Calculated properties

Q: What does PBEsol, harmonic give for Cu$_{3}$Pt$_{4}$Ge (I4/mmm)?
A: The lowest optical phonon at Γ (negative if imaginary) by PBEsol is 78 cm⁻¹, the highest phonon at Γ without the LO shift by PBEsol is 227 cm⁻¹, the lowest phonon among the waves that double the cell (negative if imaginary) by PBEsol is -23 cm⁻¹, the most imaginary phonon (negative, or 0 if there is none) by PBEsol is -23 cm⁻¹ and the top of the phonon spectrum by PBEsol is 237 cm⁻¹.